tetragonal GaMg$_{7}$ (I4/mmm) | DFT (r2SCAN) | mean Bader atomic volume of magnesium: 17.0 Å^3 | mean Bader atomic volume of gallium: 52.1 Å^3
trigonal Cs$_{2}$IrNiO$_{6}$ (P$\bar{3}$m1) | r2SCAN+U | mean Bader atomic volume of cesium: 34.5 Å^3 | mean Bader atomic volume of nickel: 7.0 Å^3 | mean Bader atomic volume of iridium: 11.1 Å^3 | mean Bader atomic volume of oxygen: 14.8 Å^3